| Formula | Symmetry | Case | Theory | Remark | Result | observed |
|---|---|---|---|---|---|---|
| NiNbBiSe3 | P2_1/m | - | r2SCAN | - | total DOS at the Fermi energy calculated with SOC 0.40 per eV per atom | - |
| Rh3NbY2 | R-3m | - | r2SCAN | - | Y 4d orbital occupancy per atom 2.0; occupied Y 4d band centre relative to EF -2.37 eV; Nb 4d orbital occupancy per atom 4.2; occupied Nb 4d band centre relative to EF -2.67 eV; Rh 4d orbital occupancy per atom 8.3; occupied Rh 4d band centre relative to EF -2.86 eV | - |
| Pb2KRbSb2 | P3m1 | - | r2SCAN shifted to the HSE06 gap + SOC | - | calculated absorption threshold measured from the band-gap energy 0.05 eV; optical absorption edge at 10 μm⁻¹ (direct transitions only) 1.24 eV; coefficient of direct absorption for 589 nm light 28 per μm; ideal solar cell efficiency η (thickness L = 0.5 μm, direct absorption) 5.2 % | - |
| black zinc diphosphide | - | - | r2SCAN | - | mean on-site force constant Φii of Zn 119 N/m; mean on-site force constant Φii of P 215 N/m | - |
| Sc4Se4S | I4/m | - | r2SCAN | - | net magnetic moment μ 0.0 μB per atom | - |
| AgPtS2O8 | C2/m | - | r2SCAN | - | energy above the convex hull 22 meV per atom; atomisation energy per atom 4.10 eV per atom; density 5.21 g/cm³; formation energy with SOC -1.002 eV per atom | - |
| Pd3Si | Pnma | - | r2SCAN | - | unscreened plasma energy ħω_pl 2.8 eV; root mean square electron velocity on the Fermi surface 0.46 ×10⁶ m/s; density of states at the Fermi level for both spins 0.21 per eV per atom; λe-ph 0.17; transport e-ph coupling strength (λtr) 0.17; median phonon energy weighted by α_tr²F(ω)/ω 13 meV | - |
| TiGdSbO6 | P312 | - | r2SCAN | - | E_VBM − E_VBM(opposite spin) 0.06 eV; conduction band edge splitting ΔEc between spin channels 0.00 eV | - |
| Hg3Te2Cl2 | I2_13 | - | r2SCAN+rVV10 | - | density 7.63 g/cm³; signed distance to the hull of all other phases (positive above) -58 meV per atom; atomisation energy per atom 1.96 eV per atom | density = 7.12 g/cm³ (powder) |
| amorphous Sn76Si24 oxide | - | - | r2SCAN+rVV10 | a learned potential made the glass | average Z*(O) -1.93 e; average Z*(Si) 3.41 e; average Z*(Sn) 4.01 e | - |
| Zn2SiTe4 | I-42m | - | r2SCAN+rVV10 | - | EFG tensor eigenvalue Vzz for Zn 0.29 ×10²¹ V/m²; EFG asymmetry parameter η at the Zn site 0.00; magnitude of CQ(Zn) 0.846 MHz; highest NQR transition frequency for Zn 0.254 MHz; EFG tensor eigenvalue Vzz for Si 0.158 ×10²¹ V/m²; EFG asymmetry parameter η at the Si site 0.00 | - |
| TaZrTe4 | C2/m | - | r2SCAN+rVV10 | metallic, and in good metals electrons carry most of the heat | Pugh's ratio B/G 1.37; vl 2.87 km/s; transverse wave speed cT 1.75 km/s; Debye-averaged speed of sound 1.93 km/s; Debye temperature TD 187 K; lower limit of lattice thermal conductivity 0.38 W/m·K | - |
| CrAlLa3Se7 | P1 | - | r2SCAN+rVV10 | - | energy separation to the next valence band of the same spin 0.01 eV | - |
| MoVF6 | Fm-3m | - | r2SCAN+U and HSE06 | has imaginary modes | electronic part of the relative permittivity (εel) 2.37; refr. index 1.54; birefringence δ 0.000; electronic zero-frequency reflectivity R(0) 0.045; electronic part of the polarisability (αel) 9.51 Å³ per formula unit; highest polar longitudinal optical phonon frequency 688 1/cm | - |
| GeSiTe3 | P-31m | - | r2SCAN+rVV10 | - | total DOS at the Fermi energy calculated with SOC 0.47 per eV per atom | - |
| 8H-carborundum | P6_3mc | sheared by +1.8% between the [11-20] and [1-100] axes | GFN1-xTB (tight binding) | - | E(ε) − E(0) 1.561 meV per atom; shearing stress (τ) 2.462 GPa | - |
| Sc2Zr3Ni2 | C2/m | - | r2SCAN | metallic, and in good metals electrons carry most of the heat | Pugh's ratio B/G 2.72; vl 4.92 km/s; transverse wave speed cT 2.44 km/s; Debye-averaged speed of sound 2.74 km/s; Debye temperature TD 302 K; lower limit of lattice thermal conductivity 0.75 W/m·K | - |
| Zn2AuCu6 | C2/m | - | r2SCAN | - | EFG tensor eigenvalue Vzz for Zn 0.52 ×10²¹ V/m²; magnitude of CQ(Zn) 1.53 MHz; highest NQR transition frequency for Zn 0.458 MHz | - |
| Pd in place of Ti at the interface of TiSi(010) on Si(110) | - | 1.59×10¹⁴ per cm² | HSE06 | another sort of site lies lower; a nearly equal site gives another shift; an idealized interface; the same calculation in r2SCAN failed its lab check | ΔSBH for electrons (doped − undoped) 0.01 eV | - |
| KGaGe | P4/nmm | - | r2SCAN+rVV10 | - | net magnetic moment μ 0.0 μB per atom | - |
| Ba2Au7In12 | P-6 | - | r2SCAN | - | density 9.95 g/cm³; signed distance to the hull of all other phases (positive above) 37 meV per atom; atomisation energy per atom 3.15 eV per atom; D(EF) 0.39 per eV per atom | - |
| Sr6GeO8 | Fm-3m | - | r2SCAN shifted to the HSE06 gap | - | optical absorption edge at 10 μm⁻¹ (direct transitions only) 5.54 eV; coefficient of direct absorption for 589 nm light 0.00 per μm; ideal solar cell efficiency η (thickness L = 0.5 μm, direct absorption) 1.8 % | - |
| Ag2SiSe3 | P21/c | - | PBEsol | - | K0 38 GPa | - |
| Bi2AuBa4As2 | C2/m | - | r2SCAN+rVV10 | - | Bi 6p orbital occupancy per atom 4.1; occupied Bi 6p band centre relative to EF -2.20 eV; As 4s orbital occupancy per atom 1.8; occupied As 4s band centre relative to EF -10.38 eV; As 4p orbital occupancy per atom 4.7; occupied As 4p band centre relative to EF -2.03 eV | - |
| Mg2SrO3 | Immm | - | r2SCAN | - | electronic part of the relative permittivity (εel) 3.27; ε_ion 10.9; refr. index 1.81; birefringence δ 0.038; electronic zero-frequency reflectivity R(0) 0.083; electronic part of the polarisability (αel) 7.54 Å³ per formula unit | - |
| GaZn2BaP | I4mm | - | r2SCAN | - | real part of the relative permittivity at 633 nm 13; ε2 at 633 nm 17 | - |
| Al2Fe5Ge | P4/nmm | (114) surface | r2SCAN | - | WF 4.6 eV | - |
| SrBi2O4(100) on top of SrMg2Bi2(0001) | - | - | r2SCAN+rVV10 | - | interfacial work of separation 0.56 J/m^2; minimum distance across the interface d_min 2.02 Å; interface dipole potential step ΔV -1.18 eV | - |
| AgSO4·H2O | P-1 | - | r2SCAN | - | hole effective mass at 6° from the c axis 9.5 m_e; valence-band hole effective mass at an angle of 28° to the reciprocal axis a* 17 m_e; effective mass of holes at 32° to the b-axis 28 m_e | - |
| NiCr3P4 | Pm | - | r2SCAN | - | elastic tensor component C11 293 GPa; elastic tensor component C12 38.1 GPa; elastic tensor component C13 76.7 GPa; elastic tensor component C22 153 GPa; elastic tensor component C23 53.3 GPa; elastic tensor component C33 275 GPa | - |
| WNaCsS4 | P2_1/m | - | r2SCAN+rVV10 shifted to the HSE06 gap | - | static refractive index n(0) 2.23; electronic part of the relative permittivity (εel) 4.97; refractive index n (λ = 589 nm) 2.42; zero-frequency electronic birefringence Δn(0) 0.017; Δn at 589 nm 0.047; νd 7.1 | - |
| GdSeS | P2_1/c | - | r2SCAN | - | net magnetic moment μ 0.0 μB per atom | - |